Pt<sub>3</sub>Mg<sub>7</sub> (Im-3m) was studied in r²SCAN, where its unit cell volume (Z = 4) equals 784.6 Å³.
MnP (Pnma) was studied in PBEsol, where its volume of the unit cell (8 atoms) equals 89.04 Å³ and its volume per atom equals 11.13 Å³.
Within r²SCAN, Zr<sub>9</sub>S<sub>2</sub> (I4<sub>1</sub>/amd) is found to have a unit-cell volume (Z = 8) of 1851 Å³.
Within HSE06, Ag<sub>2</sub>CrO<sub>2</sub> (P-3m1) is found to have a volume of the conventional unit cell of 65.95 Å³ and a number of formula units Z of 1.